Calculated properties

compound  space group  method  result
ThO2  Fm-3m  PET-MAD-S 1.6 (machine-learned potential)  unit cell volume (12 atoms) 175.9 Å³
Hg3Se2Cl2  I213  r2SCAN+rVV10  conventional cell volume (Z = 4) 743.1 Å³
monoclinic TiGe<sub>2</sub>  P2<sub>1</sub>/m  DFT-PBEsol  unit cell volume (6 atoms) 94.15 Å³
hexagonal BN  P-6m2  rVV10  cell volume V (4 atoms) 36.06 Å³
SrYB12  Fm-3m  DFT-r2SCAN  conventional cell volume 564.5 Å³; number of formula units Z 4
tetragonal Sc<sub>2</sub>W<sub>3</sub>Ir<sub>3</sub>  P4/mmm  DFT-r2SCAN  unit cell volume 130.8 Å³; number of formula units Z 1; volume per atom 16.35 Å³
orthorhombic HfTaPt<sub>4</sub>  Cmmm  MACE-MPA-0 (machine-learned potential)  unit-cell volume (12 atoms) 202.9 Å³; volume per atom 16.90 Å³
Mg2ZnP2  P3m1  LAK  cell volume 92.50 Å³; number of atoms in the cell 5
tetragonal BaPb<sub>2</sub>SrO<sub>4</sub>  P4/mmm  DFT-r2SCAN  volume of the conventional unit cell 147.7 Å³; number of formula units Z 1
orthorhombic PdAu<sub>3</sub>  Imm2  EAM (force field)  volume of the conventional unit cell (16 atoms) 262.8 Å³
orthorhombic CrCl<sub>2</sub>  Pnnm  DFT-PBEsol  unit cell volume 129.2 Å³; number of atoms in the cell 6; volume per atom 21.54 Å³
tetragonal ordered BaS<sub>0.5</sub>Te<sub>0.5</sub>  P4/mmm  DFT-r2SCAN  volume of the unit cell (4 atoms) 155.7 Å³
AgH4MoNSe4  I-4  PET-OMAD-S+D3(BJ) (machine-learned potential)  volume of the conventional unit cell (Z = 2) 354.3 Å³
orthorhombic Ga<sub>2</sub>AlN<sub>2</sub>P  Imm2  WC  unit cell volume 167.9 Å³; number of atoms in the cell 12
tetragonal AgHg<sub>2</sub>AlS<sub>4</sub>  I-42m  PET-OMat-S (machine-learned potential)  unit cell volume (16 atoms) 387.2 Å³; volume per atom 24.20 Å³
tetragonal SbO<sub>2</sub>  P4<sub>2</sub>/mnm  DFT-PBEsol  cell volume (6 atoms) 81.25 Å³